r²SCAN gives a (100) slab of LaCuRhGe₂ (I4̄m2, no. 119) (film 4.2 angstroms in thickness) a work function of 3.74 eV.

r²SCAN predicts that Li₃Ca₂USe₆ (C2/m, no. 12) has a mean electron mass of 6.20 electron masses.

r²SCAN predicts that La₆Pd₂In (Immm, no. 71) has a states at the Fermi level per eV per atom of its element (La 5d) of 0.90, a states at the Fermi level per eV per atom of its element (La 4f) of 0.097, a states at the Fermi level per eV per atom of its element (Pd 4d) of 0.11, a states at the Fermi level per eV per atom of its element (In 5s) of 0.050 and a states at the Fermi level per eV per atom of its element (In 5p) of 0.31.

r2SCAN+rVV10 predicts that PdPt₃S₈ (R3̄m, no. 166) has a bulk over shear modulus of 1.89, a longitudinal sound speed of 3.47 km/s, a transverse sound speed of 1.93 km/s, a mean sound speed of 2.15 km/s, a Debye temperature of 237 K and a minimum lattice thermal conductivity of 0.56 W/(m K).